{"compound": "rhombohedral BaLa2Ru", "space_group": "R3m", "method": "DFT-r2SCAN", "ε_2^inter(3 eV)": 13, "ε_2^inter(5 eV)": 3.8}
{"compound": "hexagonal Ti2NiZn3", "space_group": "P6/mmm", "method": "DFT-r2SCAN", "ε_2^inter(3 eV)": 13, "ε_2^inter(5 eV)": 11}
{"compound": "tetragonal YRhBi2", "space_group": "I4/mmm", "method": "r2SCAN+rVV10", "ε_2^inter(0.5 eV)": 86, "ε_2^inter(0.75 eV)": 56, "ε_2^inter(1 eV)": 40, "ε_2^inter(1.25 eV)": 25, "ε_2^inter(1.5 eV)": 19, "ε_2^inter(2 eV)": 14}
{"compound": "D022 NbPd3", "method": "DFT-r2SCAN", "ε_2^inter(0.5 eV)": 12, "ε_2^inter(0.75 eV)": 12, "ε_2^inter(1 eV)": 16, "ε_2^inter(1.25 eV)": 23, "ε_2^inter(1.5 eV)": 29, "ε_2^inter(2 eV)": 28}
{"compound": "orthorhombic Tb2RuB6", "space_group": "Pbam", "method": "DFT-r2SCAN", "ε_2^inter(0.5 eV)": 13, "ε_2^inter(0.75 eV)": 8.0, "ε_2^inter(1 eV)": 12, "ε_2^inter(1.25 eV)": 15, "ε_2^inter(1.5 eV)": 17, "ε_2^inter(2 eV)": 17}
{"compound": "tetragonal Mn3B2", "space_group": "P4/mbm", "method": "DFT-r2SCAN", "ε_2^inter(0.5 eV)": 65, "ε_2^inter(0.75 eV)": 60, "ε_2^inter(1 eV)": 55, "ε_2^inter(1.25 eV)": 43, "ε_2^inter(1.5 eV)": 35, "ε_2^inter(2 eV)": 25}
{"compound": "orthorhombic Mg2ZnGa", "space_group": "Amm2", "method": "DFT-r2SCAN", "ε_2^inter(0.5 eV)": 32, "ε_2^inter(0.75 eV)": 17, "ε_2^inter(1 eV)": 15, "ε_2^inter(1.25 eV)": 15, "ε_2^inter(1.5 eV)": 29, "ε_2^inter(2 eV)": 36}
{"compound": "Ca3Ag2Zn9", "space_group": "Immm", "method": "DFT-r2SCAN", "ε_2^inter(0.5 eV)": 96, "ε_2^inter(0.75 eV)": 58, "ε_2^inter(1 eV)": 44, "ε_2^inter(1.25 eV)": 39, "ε_2^inter(1.5 eV)": 29, "ε_2^inter(2 eV)": 14}
{"compound": "tetragonal CaCu12", "space_group": "I4/mmm", "method": "DFT-r2SCAN", "ε_2^inter(0.5 eV)": 113, "ε_2^inter(0.75 eV)": 59, "ε_2^inter(1 eV)": 37, "ε_2^inter(1.25 eV)": 17, "ε_2^inter(1.5 eV)": 10, "ε_2^inter(2 eV)": 9.9}
{"compound": "orthorhombic CaScPt", "space_group": "Pnma", "method": "DFT-r2SCAN", "ε_2^inter(3 eV)": 6.7, "ε_2^inter(5 eV)": 9.3}
{"compound": "monoclinic Pd2CuGa8", "space_group": "C2/m", "method": "DFT-r2SCAN", "ε_2^inter(0.5 eV)": 83, "ε_2^inter(0.75 eV)": 67, "ε_2^inter(1 eV)": 54, "ε_2^inter(1.25 eV)": 44, "ε_2^inter(1.5 eV)": 37, "ε_2^inter(2 eV)": 31}
{"compound": "orthorhombic LaZn2Al", "space_group": "Cmcm", "method": "DFT-r2SCAN", "ε_2^inter(0.5 eV)": 28, "ε_2^inter(0.75 eV)": 39, "ε_2^inter(1 eV)": 48, "ε_2^inter(1.25 eV)": 39, "ε_2^inter(1.5 eV)": 39, "ε_2^inter(2 eV)": 31}
{"compound": "orthorhombic Sc3AlO", "space_group": "Cmcm", "method": "DFT-r2SCAN", "ε_2^inter(3 eV)": 8.5, "ε_2^inter(5 eV)": 6.0}
{"compound": "tetragonal HfZr2In", "space_group": "P4/mmm", "method": "DFT-r2SCAN", "ε_2^inter(0.5 eV)": 59, "ε_2^inter(0.75 eV)": 62, "ε_2^inter(1 eV)": 54, "ε_2^inter(1.25 eV)": 39, "ε_2^inter(1.5 eV)": 30, "ε_2^inter(2 eV)": 22}
{"compound": "hexagonal Cu2HfAl", "space_group": "P6_3/mmc", "method": "DFT-r2SCAN", "ε_2^inter(0.5 eV)": 14, "ε_2^inter(0.75 eV)": 18, "ε_2^inter(1 eV)": 19, "ε_2^inter(1.25 eV)": 19, "ε_2^inter(1.5 eV)": 21, "ε_2^inter(2 eV)": 21}
{"compound": "cubic double perovskite barium magnesium rhenium oxide", "method": "DFT-r2SCAN", "ε_2^inter(3 eV)": 1.2, "ε_2^inter(5 eV)": 2.4}
{"compound": "MnFeNiAl", "space_group": "F-43m", "method": "DFT-r2SCAN", "ε_2^inter(3 eV)": 17, "ε_2^inter(5 eV)": 6.2}
{"compound": "cubic MnCuAu2", "space_group": "Fm-3m", "method": "DFT-r2SCAN", "ε_2^inter(0.5 eV)": 89, "ε_2^inter(0.75 eV)": 87, "ε_2^inter(1 eV)": 39, "ε_2^inter(1.25 eV)": 22, "ε_2^inter(1.5 eV)": 13, "ε_2^inter(2 eV)": 16}
{"compound": "tetragonal Sr2Pd6As5", "space_group": "I4/mmm", "method": "DFT-r2SCAN", "ε_2^inter(0.5 eV)": 53, "ε_2^inter(0.75 eV)": 25, "ε_2^inter(1 eV)": 20, "ε_2^inter(1.25 eV)": 16, "ε_2^inter(1.5 eV)": 13, "ε_2^inter(2 eV)": 14}
{"compound": "Sn2PO4", "space_group": "C2", "method": "r2SCAN+rVV10", "ε_2^inter(3 eV)": 0.42, "ε_2^inter(5 eV)": 1.5}
{"compound": "cubic Dy4RhIn", "space_group": "F-43m", "method": "DFT-r2SCAN", "ε_2^inter(3 eV)": 13, "ε_2^inter(5 eV)": 7.4}
{"compound": "Pd2TiTe3", "space_group": "P21/m", "method": "r2SCAN+rVV10", "ε_2^inter(0.5 eV)": 42, "ε_2^inter(0.75 eV)": 22, "ε_2^inter(1 eV)": 14, "ε_2^inter(1.25 eV)": 10, "ε_2^inter(1.5 eV)": 9.9, "ε_2^inter(2 eV)": 14}
{"compound": "hexagonal Ir2ZnB", "space_group": "P6_3/mmc", "method": "DFT-r2SCAN", "ε_2^inter(0.5 eV)": 40, "ε_2^inter(0.75 eV)": 19, "ε_2^inter(1 eV)": 18, "ε_2^inter(1.25 eV)": 12, "ε_2^inter(1.5 eV)": 8.7, "ε_2^inter(2 eV)": 25}
{"compound": "hexagonal La3MgBi5", "space_group": "P6_3/mcm", "method": "r2SCAN+rVV10", "ε_2^inter(0.5 eV)": 53, "ε_2^inter(0.75 eV)": 38, "ε_2^inter(1 eV)": 18, "ε_2^inter(1.25 eV)": 16, "ε_2^inter(1.5 eV)": 17, "ε_2^inter(2 eV)": 20}
{"compound": "hexagonal magnesium germanide (Mg2Ge)", "space_group": "P-62m", "method": "DFT-r2SCAN", "ε_2^inter(3 eV)": 25, "ε_2^inter(5 eV)": 5.5}
{"compound": "Ba2Hg", "space_group": "I4/mmm", "method": "r2SCAN+rVV10", "ε_2^inter(3 eV)": 4.0, "ε_2^inter(5 eV)": 2.8}
{"compound": "Mg2RhIrSn4", "space_group": "Amm2", "method": "DFT-r2SCAN", "ε_2^inter(3 eV)": 17, "ε_2^inter(5 eV)": 11}
{"compound": "monoclinic La6AgSe5", "space_group": "C2/m", "method": "r2SCAN+rVV10", "ε_2^inter(0.5 eV)": 51, "ε_2^inter(0.75 eV)": 48, "ε_2^inter(1 eV)": 40, "ε_2^inter(1.25 eV)": 18, "ε_2^inter(1.5 eV)": 7.9, "ε_2^inter(2 eV)": 3.1}
{"compound": "monoclinic La3BiNTe", "space_group": "P2_1/m", "method": "r2SCAN+rVV10", "ε_2^inter(0.5 eV)": 13, "ε_2^inter(0.75 eV)": 7.4, "ε_2^inter(1 eV)": 4.1, "ε_2^inter(1.25 eV)": 3.5, "ε_2^inter(1.5 eV)": 3.6, "ε_2^inter(2 eV)": 6.1}
{"compound": "orthorhombic Hf2ZrSb", "space_group": "Cmcm", "method": "DFT-r2SCAN", "ε_2^inter(3 eV)": 13, "ε_2^inter(5 eV)": 11}
{"compound": "tetragonal SrSnSb", "space_group": "P4/nmm", "method": "r2SCAN+rVV10", "ε_2^inter(0.5 eV)": 3.9, "ε_2^inter(0.75 eV)": 2.6, "ε_2^inter(1 eV)": 3.8, "ε_2^inter(1.25 eV)": 8.2, "ε_2^inter(1.5 eV)": 13, "ε_2^inter(2 eV)": 10}
{"compound": "orthorhombic Sc2Ge", "space_group": "Pnma", "method": "DFT-r2SCAN", "ε_2^inter(0.5 eV)": 34, "ε_2^inter(0.75 eV)": 34, "ε_2^inter(1 eV)": 31, "ε_2^inter(1.25 eV)": 24, "ε_2^inter(1.5 eV)": 20, "ε_2^inter(2 eV)": 18}